Task: estimate the GGA-PBEsol result for LuRu$_{2}$BP (space group Cmcm, no. 63).
Answer: unit cell volume (Z = 4) 286.9 Å³ and volume per atom 14.34 Å³

Task: estimate the r²SCAN result for UIrGe$_{2}$ (space group Immm, no. 71).
Answer: unit cell volume 616.6 Å³ and number of atoms in the cell 32

Task: estimate the r²SCAN+rVV10 result for SiAs$_{2}$Te$_{4}$ (space group P4$_{2}$/m, no. 84).
Answer: unit cell volume 479.1 Å³ and number of formula units Z 2

Q: What does GGA-PBE give for ScF$_{3}$ (scandium fluoride) (space group Pm$\bar{3}$m, no. 221)?
A: The unit cell volume (Z = 1) is 67.08 Å³.

Task: estimate the r²SCAN+U+rVV10 result for Co$_{12}$[BO(OH)$_{2}$](OH)$_{23}$ (space group P1, no. 1).
Answer: unit cell volume 633.0 Å³ and number of formula units Z 1

Task: estimate the r²SCAN result for LuOsPd (space group P3m1).
Answer: unit cell volume (Z = 24) 1268 Å³ and volume per atom 17.61 Å³

Q: What does MACE-MPA-0 (machine-learned potential) give for YCu2GeAs (space group I4mm)?
A: The unit cell volume is 171.6 Å³ and the number of formula units Z is 2.

Task: estimate the GGA-PBEsol result for NbW4VC6 (space group P-6m2).
Answer: unit cell volume (Z = 1) 123.1 Å³

Q: What does r²SCAN+rVV10 give for Li3SbSe3 (space group P213)?
A: The unit cell volume is 594.7 Å³ and the number of formula units Z is 4.

Q: What does r²SCAN give for ErScAl (space group I4/mmm, no. 139)?
A: The unit cell volume is 298.0 Å³ and the number of atoms in the cell is 12.

Q: What does GGA-PBEsol give for L12 LaPd3 (space group Pm-3m)?
A: The unit cell volume (Z = 1) is 71.73 Å³ and the volume per atom is 17.93 Å³.

Task: estimate the LDA result for SnGe (space group P$\bar{6}$m2, no. 187).
Answer: unit cell volume 108.8 Å³ and number of formula units Z 2